Simulation summary

SnNa2BrI3 (No. 107) by PBEsol => unit-cell volume 590.2 Å³, number of atoms in the cell 14, volume per atom 42.15 Å³
VY2AsO8 (No. 119) by r²SCAN => unit-cell volume 318.0 Å³, number of atoms in the cell 24
GaP (P42/mnm) by r²SCAN => unit-cell volume (8 atoms) 170.9 Å³
Zr2W3B3 (P21/m) by r²SCAN => unit-cell volume (Z = 8) 839.7 Å³, volume per atom 13.12 Å³
ordered KBr0.5I0.5 (No. 123) by PET-MAD-S 1.6+D3(BJ) (machine-learned potential) => unit-cell volume 137.7 Å³, number of atoms in the cell 4
intermetallic TiNb5 (No. 187) by PBEsol => unit-cell volume 105.6 Å³, number of atoms in the cell 6
Li6NiF8 (Fm-3m) by r2SCAN+U => unit-cell volume (Z = 4) 537.6 Å³, volume per atom 8.960 Å³
WRuCN (No. 186) by LDA => unit-cell volume (Z = 2) 80.63 Å³
copper gallium fluoride CuGaF4 (No. 65) by PBE+D3(BJ) => unit-cell volume (12 atoms) 152.0 Å³, volume per atom 12.67 Å³
intermetallic Ca3Pd5Ga6 (No. 59) by r²SCAN => unit-cell volume 510.7 Å³, number of atoms in the cell 28
Ru2CeBP (No. 63) by r²SCAN => unit-cell volume (20 atoms) 307.3 Å³
AlGa4B3N8 (No. 25) by r²SCAN => unit-cell volume 145.0 Å³, number of formula units Z 1
strontium titanium iron oxide Sr2TiFeO6 (No. 225) by PBEsol (remark: doubtful) => unit-cell volume 441.5 Å³, number of atoms in the cell 40
scandium indium gallium oxide Sc2InGaO6 (No. 187) by SevenNet-0+D3(BJ) (machine-learned potential) => unit-cell volume (10 atoms) 121.7 Å³, volume per atom 12.17 Å³
lanthanum copper silicide LaCu5Si (No. 62) by r²SCAN => unit-cell volume (28 atoms) 415.2 Å³, volume per atom 14.83 Å³
intermetallic CoPd2Hg (No. 139) by PBEsol => unit-cell volume 118.7 Å³, number of atoms in the cell 8, volume per atom 14.84 Å³
tantalum oxide Ta2O5 (No. 65) by LDA => unit-cell volume (14 atoms) 190.4 Å³
lanthanum ruthenium germanide LaRu3Ge2 (No. 191) by LDA => unit-cell volume 101.4 Å³, number of atoms in the cell 6
titanium zirconium nitride Ti2Zr2N (No. 123) by HSE06 => unit-cell volume (Z = 1) 81.23 Å³, volume per atom 16.25 Å³
Tl2Sb2O(PO4)2 (P21212) by r²SCAN => unit-cell volume (Z = 2) 536.7 Å³, volume per atom 17.89 Å³
calcium magnesium phosphide CaMg2P2 (No. 164) by r²SCAN => unit-cell volume 107.7 Å³, number of atoms in the cell 5
yttrium copper tungsten oxide YCuW2O8 (No. 2) by MACE-MPA-0 (machine-learned potential) => unit-cell volume 163.6 Å³, number of formula units Z 1
intermetallic Ni4Cu5Sn3 (No. 156) by PBE => unit-cell volume (12 atoms) 165.1 Å³, volume per atom 13.76 Å³
strontium platinum oxide Sr2PtO3 (No. 71) by r²SCAN => unit-cell volume 183.0 Å³, number of formula units Z 2